Computed values

optB86b-vdW run on Fe3Co4Ni3 (P3m1) finished: magnetic moment = 1.59 Bohr magnetons per atom
DFT-PBEsol run on Fe4Al3, (001) slab, about 10 Å thick ({100} on the underlying cubic axes), with Ga for the outermost Al finished: magnetic moment = 1.16 Bohr magnetons per atom